Cr2Ta2O11 in R-3m, no. 166 | HSE06 hybrid DFT | magnetic moment: 0.00 μB/formula unit
Ca2FeNbO6 in Pmm2, no. 25 | DFT (PBE) (remark: another spin order may be lower) | magnetic moment per formula unit: 3.96 μB
Nb2VSe4 in C2/m, no. 12 | r2SCAN meta-GGA | total magnetization: 0.00 μB per formula unit
Ba6Mg11F34 in P-1, no. 2 | r2SCAN meta-GGA | total spin moment per formula unit: 0.00 μB
ScMnNiSb2 in I2_12_12_1, no. 24 | r2SCAN meta-GGA | total magnetic moment: 4.16 μB/formula unit
CaZr(BO3)2 in R-3 | r2SCAN+rVV10 | net moment m per formula unit: 0.00 Bohr magnetons
Cd2Fe2OF6 in Fd-3m, no. 227 | r2SCAN meta-GGA | net moment per formula unit: 0.00 μB
BiI3-type VBr3 | HSE06 hybrid DFT (remark: other calculations of this phase find no net moment) | total magnetic moment: 2.0 μB/formula unit
Ba4OSeI4 in I222, no. 23 | r2SCAN meta-GGA | total spin moment: 0.00 μB per formula unit
Cs2Au3Se4 in Fmmm, no. 69 | DFT (PBEsol) | total magnetic moment per formula unit: 0.00 μB
litharge (PbO) | r2SCAN+rVV10 | total spin moment: 0.00 μB/formula unit
Nb2S in C2/m, no. 12 | r2SCAN+D4 | total magnetic moment: 0.00 μB per formula unit
Hf15SiO32 in P1, no. 1 | r2SCAN meta-GGA | total magnetic moment: 0.00 μB per formula unit
V2Fe4BeSi in P4/mmm, no. 123 | r2SCAN meta-GGA | total magnetic moment: 0.00 μB/formula unit
Ca2NiIrI in P-6m2, no. 187 | r2SCAN meta-GGA | magnetic moment per formula unit: 0.16 μB
epsilon-Co3N | SCAN (remark: other calculations of this phase find no net moment) | magnetic moment: 3.55 μB/formula unit
EuHfN2 in R-3m, no. 166 | r2SCAN meta-GGA | magnetic moment per formula unit: 0.00 μB
RbBiF6 in R-3, no. 148 | PBE0 | magnetic moment: 0.00 μB/formula unit
Li4Pa3PuSe8 in R-3m, no. 166 | r2SCAN meta-GGA | net moment: 0.00 μB/formula unit
KAg2As4 in I4/mmm, no. 139 | DFT (PBE) | magnetic moment: 0.00 μB per formula unit
Co2OCl2 in I-4m2 | r2SCAN+rVV10 | net magnetic moment: 0.00 μB per formula unit
Zr2B in P4_2/mnm, no. 136 | r2SCAN meta-GGA | magnetic moment per formula unit: 0.00 μB
BaLaTe4 in C2/m, no. 12 | r2SCAN meta-GGA | net magnetic moment: 0.00 μB per formula unit
DyBi2O4I in P4/mmm, no. 123 | rSCAN (remark: other calculations of this phase find no net moment) | magnetic moment: 5.00 μB per formula unit
Li2BaO2 in P4/mbm, no. 127 | HSE06 hybrid DFT | total magnetic moment: 0.00 μB per formula unit
GdSeF in P4/nmm, no. 129 | r2SCAN meta-GGA | magnetic moment per formula unit: 0.00 μB
Na4PuHf3S8 in R-3m, no. 166 | r2SCAN meta-GGA | magnetic moment: 0.00 μB/formula unit
AcW4Mo2N9 in Amm2, no. 38 | r2SCAN meta-GGA | net magnetic moment: 0.00 μB/formula unit
FeIr3 in Pm-3m, no. 221 | r2SCAN meta-GGA | total spin moment: 0.00 μB/formula unit
BiVTcO6 in P1, no. 1 | HSE06 hybrid DFT | total spin moment: 3.00 μB/formula unit
MnZrO3 in R-3, no. 148 | r2SCAN meta-GGA | total spin moment per formula unit: 0.00 μB
V2MnPd9 in P4/mmm, no. 123 | PBEsol+SOC (remark: other calculations of this phase find no net moment) | net magnetic moment: 5.77 μB per formula unit